Calculated properties

Zn2Cd2Se3Te (space group Cm) by Stillinger-Weber (force field) => cell volume 425.5 Å³, number of formula units Z 2
U3CaO10 (space group P-1) by r2SCAN => cell volume 221.6 Å³, number of atoms in the cell 14, volume per atom 15.83 Å³
YbBr2 (space group Pbca) by PBEsol => cell volume 677.0 Å³, number of formula units Z 8
NbAgBa2O6 (space group Fm-3m) by r2SCAN => cell volume 568.4 Å³, number of atoms in the cell 40, volume per atom 14.21 Å³
AlWS4 (space group Cmmm) by PET-OMAD-S (machine-learned potential) => cell volume 222.8 Å³, number of formula units Z 2
Sc3La (space group Pm-3m) by MACE-MPA-0 (machine-learned potential) => cell volume (4 atoms) 110.8 Å³
BeBCN3 (space group P1) by r2SCAN => cell volume 55.98 Å³, number of formula units Z 1
Rh2Ir3Cu (space group C2/c) by r2SCAN => cell volume 329.5 Å³, number of atoms in the cell 24, volume per atom 13.73 Å³
ZnNa6Br8 (space group Fm-3m) by r²SCAN+rVV10 => cell volume 1594 Å³, number of formula units Z 4
LiFeIr3Al (space group P3m1) by r2SCAN => cell volume 77.58 Å³, number of atoms in the cell 6
Fe2Ge (space group P-62m) by r2SCAN => cell volume (Z = 3) 112.5 Å³, volume per atom 12.50 Å³
SnCs2Br3ClI2 (space group Fmm2) by r2SCAN => cell volume 1420 Å³, number of atoms in the cell 36
cubic Hf3N4 (space group I-43d) by vdW-DF3-opt2 => cell volume (Z = 4) 297.9 Å³
In3Zn3AsP2Te3 (space group Cm) by PBEsol => cell volume 650.0 Å³, number of formula units Z 2
TaTiSbO6 (space group Pna21) by r2SCAN => cell volume (36 atoms) 464.8 Å³
HfCdO3 (space group C2/m) by PBE => cell volume (Z = 4) 282.9 Å³